First-principles data

Calculations on Al7ZnCa2 [P4mm] with r²SCAN yield an energy above hull (E_hull) of 0.0 meV atom⁻¹, an atomisation energy per atom of 3.35 eV atom⁻¹, a Fermi-level density of states of 0.23 per eV per atom, an unrenormalised electronic heat capacity coefficient of 5.4 mJ/(mol K²) and a ρ_calc of 2.74 g/cm3.

Calculations on Rh2Si [Fm-3m] with r²SCAN yield an energy above hull (E_hull) of 0.0 meV atom⁻¹, an atomisation energy per atom of 5.93 eV atom⁻¹, a Fermi-level density of states of 0.58 per eV per atom, an unrenormalised electronic heat capacity coefficient of 4.11 mJ/(mol K²) and a ρ_calc of 8.98 g/cm3. When Rh2Si (α-Co2Si type, Pnma) is measured, the density is 9.9 g/cm³.

Calculations on FeTm3Si3 [C2/m] with r²SCAN yield an energy above hull (E_hull) of 2 meV atom⁻¹, a Fermi-level density of states of 0.45 per eV per atom, an unrenormalised electronic heat capacity coefficient of 7.49 mJ/(mol K²), a ρ_calc of 8.06 g/cm3 and a net non-4f magnetic moment of 0.00 μB per formula unit.

Calculations on yttrium(II) oxide (YO) [R-3m] with r²SCAN yield a phonon entropy Sph(50 K) of 3.2 J/(mol K), a phonon entropy Sph(100 K) of 13.0 J/(mol K), a phonon entropy Sph(200 K) of 33.0 J/(mol K), a phonon entropy Sph(298 K) of 48.8 J/(mol K), a phonon entropy Sph(600 K) of 80.8 J/(mol K) and a phonon entropy Sph(1000 K) of 105.6 J/(mol K).